[r2SCAN0] Cd2Mg2Se5Zn in Imm2: reflectance at 589 nm = 14.60 %, refractive index at 589 nm = 2.237, extinction coefficient at 589 nm = 0.000, refractive index at 193 nm = 2.680, extinction coefficient at 193 nm = 0.901
[G0W0+BSE] InO6Sc3 in R3, cell parameters taken from Sc3VO6: reflectance at 589 nm = 13.24 %, refractive index at 589 nm = 2.144
[PBEsol] CuAu-ordered copper indium disulfide in P-4m2, -0.5% [110] uniaxial strain: reflectance at 589 nm = 26.52 %, refractive index at 589 nm = 2.851, extinction coefficient at 589 nm = 0.831, refractive index at 193 nm = 1.809, extinction coefficient at 193 nm = 1.784; vs experiment: unstrained CuInS2 (chalcopyrite, I-42d): refractive index 2.6
[rev-vdW-DF2] Nb2S2Se4Ti in P3m1: reflectance at 589 nm = 32.92 %, refractive index at 589 nm = 3.495, extinction coefficient at 589 nm = 0.797, refractive index at 193 nm = 1.320, extinction coefficient at 193 nm = 1.800
[r2SCAN] IrSn2 in Fm-3m: reflectance at 589 nm = 48.98 %, refractive index at 589 nm = 2.282, extinction coefficient at 589 nm = 2.668, refractive index at 193 nm = 1.382, extinction coefficient at 193 nm = 2.675
[PBEsol] Ir3Mn2Zn in P4/mmm (remark: not the ground state): reflectance at 589 nm = 68.21 %, refractive index at 589 nm = 3.639, extinction coefficient at 589 nm = 4.927, refractive index at 193 nm = 1.177, extinction coefficient at 193 nm = 2.077
[r2SCAN] IrPdSi2 in P4mm: reflectance at 589 nm = 45.10 %, refractive index at 589 nm = 4.108, extinction coefficient at 589 nm = 1.960, refractive index at 193 nm = 2.103, extinction coefficient at 193 nm = 2.168
[HSE06+BSE] F2O2SbY in P-4m2: reflectance at 589 nm = 17.42 %, refractive index at 589 nm = 2.432
[SOGGA] Ag2HfPd2Rh2Zr in Pmmm, periodic 2/2 multilayer: reflectance at 589 nm = 59.87 %, refractive index at 589 nm = 5.794, extinction coefficient at 589 nm = 3.405, refractive index at 193 nm = 1.189, extinction coefficient at 193 nm = 2.019
[PBEsol] CoGa2Hf6 in P-62m, at 16 GPa: reflectance at 589 nm = 52.61 %, refractive index at 589 nm = 3.491, refractive index at 193 nm = 1.672
[PBEsol] N4RuZr4 in I4/m: reflectance at 589 nm = 52.45 %, refractive index at 589 nm = 3.283, extinction coefficient at 589 nm = 3.046, refractive index at 193 nm = 2.012, extinction coefficient at 193 nm = 1.935